Simulation summary

H2 Pa2 S2 Se1 in R-3m
functional: r2SCAN+rVV10
states at Fermi level with spin-orbit coupling: 0.76 per eV per atom

amorphous Si59Sr24La17 oxynitride with 34% N
functional: r2SCAN+rVV10
remark: a learned potential made the glass
electronic dielectric constant: 3.37
static dielectric constant: 12.2

cobalt triantimonide skutterudite
functional: r2SCAN+rVV10
bulk modulus: 96 GPa
expt.: bulk modulus = 82 GPa (skutterudite, 298 K, 95% dense)

Sc2HfAl9 in P4/mmm
functional: PBEsol + SOC
electron phonon coupling lambda: 0.26
three lowest branches share of lambda: 18 %
superconducting temperature: 0.00 K
superconducting temperature anisotropic: 0.00 K
Sommerfeld coefficient with phonon enhancement: 12 mJ/(K² mol of formula units)
states of both spins at Fermi level: 0.34 per eV per atom

Ba3 In2 Pt4 in C2/m
functional: r²SCAN
field gradient Vzz (In): -7.41 ×10²¹ V/m²
field gradient's asymmetry (In): 0.90
quadrupole coupling size (In): 138 MHz
highest NQR line (In): 21.4 MHz

Ag1 As1 Ge2 O6 in C2/c
functional: r²SCAN
electrons per atom (filled shells, Ag 4d): 9.9
band centre from the valence band top (filled shells, Ag 4d): -1.43 eV
electrons per atom (filled shells, Ge 4s): 0.5
band centre from the valence band top (filled shells, Ge 4s): -8.93 eV
electrons per atom (filled shells, Ge 4p): 1.0
band centre from the valence band top (filled shells, Ge 4p): -5.66 eV

Co2 Y1 Zn10 in Fmmm
functional: r²SCAN
mean Bader basin volume (Y): 15.5 Å³
mean Bader basin volume (Co): 13.3 Å³
mean Bader basin volume (Zn): 14.7 Å³

In1 Pd1 Zn1 Zr1 in F-43m
functional: r²SCAN
remark: metallic, and in good metals electrons carry most of the heat
bulk over shear modulus: 3.57
longitudinal sound speed: 4.47 km/s
transverse sound speed: 2.02 km/s
mean sound speed: 2.28 km/s
Debye temperature: 260 K
minimum lattice thermal conductivity: 0.70 W/(m K)

Cl6 Fr2 Pt1 in Fm-3m
functional: r2SCAN+rVV10
energy above hull: 0.0 meV/atom
density: 5.17 g/cm³
formation energy with spin-orbit coupling: -1.562 eV/atom

CdSe0.6875S0.3125/CdSe heterostructure, strained to ZnTe (001)
functional: HSE06 + SOC
electron barrier from the first layer into the second: -0.025 eV
hole barrier from the first layer into the second: -0.117 eV
theoretical first layer's gap: 1.523 eV
theoretical second layer's gap: 1.381 eV

Mg2AgAu9 in P4/mmm
functional: r²SCAN
field gradient Vzz (Mg): -0.03 ×10²¹ V/m²
field gradient Vzz (Ag): 0.48 ×10²¹ V/m²
field gradient's asymmetry (Ag): 0.00

Fm-3m PtIn2(110) on P42/nmc HfO2(100)
functional: r2SCAN+rVV10
remark: this method failed a lab check: work of separation
work of separation: 0.83 J/m²

Cr4 Nb1 Sc1 in F-43m
functional: r²SCAN
net moment: 0.00 μB per atom

Mg6Sn2Si in Immm, holes
functional: r2SCAN + SOC
remark: The undoped crystal's own electrons and holes change the coefficient by 10 μV/K or more up to 10¹⁸ per cm³ at 300 K, up to 10¹⁹ at 600 K and up to 10²⁰ at 900 K, and the second set's often at heavier doping and lower temperature too. Those values, of which some even have their sign reversed, hang on the gap, and on giving electrons and holes the same relaxation time. r2SCAN usually makes a gap too narrow. HSE06 gives these bands a gap of 0.26 eV
Seebeck coefficient at 300 K (doping 1e+18 per cm³): 348 μV/K
Seebeck coefficient at 300 K (doping 1e+19 per cm³): 226 μV/K
Seebeck coefficient at 300 K (doping 1e+20 per cm³): 110 μV/K
Seebeck coefficient at 300 K (doping 1e+21 per cm³): 35 μV/K

Cu1 Ho1 Pb1 in P63mc, p-type carriers
functional: HSE
Seebeck coefficient at 600 K (doping 1e+18 per cm³): -19 μV/K
Seebeck coefficient at 600 K (doping 1e+19 per cm³): -19 μV/K
Seebeck coefficient at 600 K (doping 1e+20 per cm³): -19 μV/K
Seebeck coefficient at 600 K (doping 1e+21 per cm³): 4 μV/K

C(0001) (P63/mmc) on CuInO2(01-12) (R-3m)
functional: r2SCAN+rVV10 with HSE06 band edges
remark: this method failed a lab check: a barrier's change between two metals on one substrate
electron barrier: 0.75 eV
hole barrier: 0.93 eV

Mg2Pd5 in C2/c
functional: r²SCAN
electrons per atom (filled shells, Pd 4d): 9.5
band centre from the Fermi level (filled shells, Pd 4d): -2.56 eV

Bi2 Hg1 In1 P2 in Pm, in the InHgBi2As2 lattice
functional: LDA
density of states within about 0.2 eV of the Fermi level: 0.440 states/eV per atom

Cd1 Cs3 F9 Mg2 in P-3m1
functional: r²SCAN
electron density of states mass: 0.66 m_e
effective density of conduction states at 300 K: 1.4e+19 per cm³
distance to the next conduction band: 3.06 eV
hole mass: 4.4 m_e
hole density of states mass: 14 m_e
effective density of valence states at 300 K: 1.3e+21 per cm³

Ni1 Sb2 Ti6 in P-62m
functional: r²SCAN
quadrupole coupling size (Sb): 77.1 MHz
highest NQR line (Sb): 23.1 MHz

Mg1 N2 Zn2 in P-3m1, (11-20) face, 5.0-Å-thick slab
functional: r2SCAN+D3(BJ)
surface energy: 2.22 J/m²

Cs2 H6 Pt1 in Fm-3m
functional: r²SCAN
distance to the next valence band: 0.00 eV

LiSbF4 in P213
functional: HSE
electronic permittivity: 2.48
refractive index: 1.57
birefringence: 0.000
reflectance below the gap: 0.050
electronic polarisability: 6.32 Å³ per formula unit

Ta2 Te1 in P4/nmm
functional: r2SCAN+rVV10
electrons per atom (filled shells, Ta 5d): 4.1
band centre from the Fermi level (filled shells, Ta 5d): -2.44 eV
electrons per atom (filled shells, Te 5s): 1.8
band centre from the Fermi level (filled shells, Te 5s): -12.31 eV
electrons per atom (filled shells, Te 5p): 4.2
band centre from the Fermi level (filled shells, Te 5p): -4.23 eV

Zr2Pd2InSb in I-42d
functional: r²SCAN
static permittivity: 23.8

Tutton's salt K2Zn(SO4)2·6H2O
functional: r²SCAN
quadrupole coupling size (Zn): 11.9 MHz
highest NQR line (Zn): 3.53 MHz
field gradient Vzz (S): -0.73 ×10²¹ V/m²
field gradient's asymmetry (S): 0.48
quadrupole coupling size (S): 1.22 MHz
highest NQR line (S): 0.634 MHz

PdSe2 (palladium diselenide) in P21/c, selenium vacancy (V_Se)
functional: HSE
transition level above valence band (0/-1): 0.74 eV
transition level below conduction band (0/-1): 0.30 eV

YSi2(001) (I41/amd) deposited on MgRh2O4(100) (Fd-3m)
functional: r2SCAN+rVV10
remark: this method failed a lab check: work of separation
work of separation: 6.14 J/m²

Tl3SbS3 in R3m, S vacancy
functional: r2SCAN+rVV10 with HSE06 band edges
remark: further charges may be stable
emission width at 300 K (hole capture at charge 0): 0.32 eV

Fe3 Pd4 in C2/m
functional: r²SCAN
log moment slope with log volume: 0.30
hydrostatic bulk modulus: 174 GPa

F4 Sn1 V1 in C2/c
functional: HSE
sizes of the largest moments within atomic spheres (V): 2.26 μB

La4 Mg1 O13 Si3 in P63
functional: r2SCAN shifted to the HSE06 gap
refractive index at long wavelengths: 1.84
electronic permittivity: 3.38
refractive index at 589 nm: 1.86
birefringence at long wavelengths: 0.021
birefringence at 589 nm: 0.022
Abbe number: 53